Calculated properties

We ran r2SCAN meta-GGA on rock-salt NbN and found that its unit-cell volume is 85.82 Å³, its number of atoms in the cell is 8 and its volume per atom is 10.73 Å³. We ran r2SCAN meta-GGA on BaPoO3 [R-3c] and found that its unit-cell volume (hexagonal axes) is 510.0 Å³ and its number of formula units Z is 6. When Mn3Pd2 [P2/m] is calculated with r²SCAN+rVV10, the unit-cell volume is 144.6 Å³ and the number of atoms in the cell is 10. We ran r2SCAN meta-GGA on Co3Sn2S2 [R-3m] and found that its unit-cell volume (hexagonal axes) is 324.0 Å³ and its number of formula units Z is 3. When ScTiPt2 [Pmma] is calculated with HSE06 hybrid DFT, the unit-cell volume (8 atoms) is 133.0 Å³ and the volume per atom is 16.62 Å³. When Nb5Al2C3 [R-3m] is calculated with r2SCAN meta-GGA, the unit-cell volume (hexagonal axes, 30 atoms) is 416.7 Å³. We ran PET-OMat-S (machine-learned potential) on Cd2Hg5Te7 [R3m] and found that its unit-cell volume (hexagonal axes) is 1548 Å³ and its number of atoms in the cell is 42. When PbI2 [Cmc21] is calculated with BEEF-vdW, the unit-cell volume is 577.1 Å³ and the number of atoms in the cell is 12. When AgAl5 [P-1] is calculated with SevenNet-l3i5 (machine-learned potential), the unit-cell volume (Z = 1) is 101.3 Å³. When SrV2PdO8 [P-3] is calculated with vdW-DF-cx, the unit-cell volume is 155.1 Å³ and the number of atoms in the cell is 12. When Cs2TiF4Cl2 [C2/m] is calculated with DFT (PBEsol), the unit-cell volume is 476.6 Å³ and the number of formula units Z is 2. We ran vdW-DF3-opt2 on AgBiSCl2 [Cmcm] and found that its unit-cell volume (Z = 4) is 476.6 Å³. When Hf5S8 [R-3m] is calculated with r2SCAN meta-GGA, the unit-cell volume (hexagonal axes, Z = 3) is 794.4 Å³. We ran HSE06+D3 on Nd2NI3 [C2/m] and found that its unit-cell volume (24 atoms) is 736.3 Å³. When ZnTe is calculated with DFT (PBEsol), the unit-cell volume is 223.4 Å³ and the number of formula units Z is 4. When TiGaAl2 [I4/mmm] is calculated with r2SCAN meta-GGA, the unit-cell volume (Z = 2) is 124.9 Å³.